First-principles data

## Ca<sub>2</sub>GaNbO<sub>6</sub> (P2<sub>1</sub>/c, #14), 600 K
r2SCAN meta-GGA results
third-order anharmonic force in classically sampled thermal configurations as a percent of the harmonic force: 20
four-phonon share of heat-carrying phonon scattering in per cent: 13
off-diagonal contribution to lattice thermal conductivity in percent: 31